r2SCAN+U predicts that barium copper iridium oxide (Ba2CuIrO6) (I4/mmm, #139) has a mean Bader charge (Ba) of 1.61 e, a mean Bader charge (Cu) of 1.31 e, a mean Bader charge (Ir) of 2.21 e and a mean Bader charge (O) of -1.12 e.
r2SCAN with HSE06 band edges gives vanadium replacing Ga in 2H-gallium arsenide (in the growth limit that most favours this defect) a formation energy with Fermi level in mid gap of 1.22 eV.
r²SCAN gives Sc2MgIr4In (P4/mmm) a shear modulus of 87.1 GPa, a Young's modulus of 225 GPa, a Poisson ratio of 0.29, a density of 12.9 g/cm³, a hydrostatic bulk modulus of 181 GPa and a universal anisotropy index of 0.22.
r²SCAN predicts that BaFe2AsP (I4mm, #107) has a states at the Fermi level of 0.10 per eV per atom.
r2SCAN+rVV10 predicts that SrSn2 intermetallic (R-3m, #166) has a volume of 33.2 Å³ per atom.
r2SCAN+rVV10 predicts that ZrOTe (P4/nmm, #129) (calculated at 600 K) has a median speed (heat carriers along the worst direction) of 1.6 km/s and a median lifetime (heat carriers along the worst direction) of 91 ps.
r²SCAN predicts that strontium cadmium oxide (SrCd3O4) (Cmmm, #65) has an energy above hull of 22 meV/atom, a cohesive energy of 3.71 eV/atom and a density of 7.28 g/cm³.
LDA gives Ti4WCu3 intermetallic (P4/mmm, #123) (remark: doubtful: it includes the strain energy of another functional's geometry) an energy of formation of -0.03 eV per atom.
HSE predicts that lithium cerium bismuth selenide (Li3CeBi2Se6) (C2/m, #12) has a calculated least direct gap of 2.50 eV.
r2SCAN+U gives FeTi(PO4)2 (P1, #1) an elastic constant (C24) of -10.5 GPa, an elastic constant (C25) of -2.1 GPa, an elastic constant (C26) of -23.9 GPa, an elastic constant (C34) of -14.3 GPa, an elastic constant (C35) of -17.1 GPa and an elastic constant (C36) of -5.6 GPa.
r²SCAN gives Y2Cu5Zn5 (Pmmm) a unscreened plasma energy of free electrons of 5.40 eV, a least unscreened plasma energy over polarisations of 4.63 eV, a lowest plasmon of 12.76 eV, a plasmonic quality −ε1/ε2 at 633 nm of 1.3, a sunlight absorbed by an opaque piece of 28 % and a daylight through a 10 nm film of 44 %.
r2SCAN+rVV10 gives cesium sodium thorium iodide (CsNaThI6) (P-31c, #163) an energy above hull of 52 meV/atom, a cohesive energy of 3.37 eV/atom, a density of 4.24 g/cm³ and a formation energy with spin-orbit coupling of -1.471 eV/atom.